## TiMo₇ in P4/mmm, (113) surface
r²SCAN results
surface energy: 3.19 J/m²

## PbB2O4 in Pbcn
r²SCAN results
modulus of rigidity (G): 27 GPa
elastic modulus (E): 70 GPa